First-principles data

SnCuAg2 (space group Pm, #6) | PET-MAD-S 1.6 (machine-learned potential) | unit cell volume 277.1 Å³ | number of formula units Z 4
Al3AgCs2F12 (space group R-3m, #166) | r²SCAN+rVV10 | unit cell volume (hexagonal axes, Z = 3) 777.1 Å³
Mg2CaP2O8 (space group P-3, #147) | AM05 | unit cell volume 175.8 Å³ | number of formula units Z 1
Mg2TlCs2Br7 (space group I4/mmm, #139) | r²SCAN+rVV10 | unit cell volume 785.5 Å³ | number of atoms in the cell 24 | volume per atom 32.73 Å³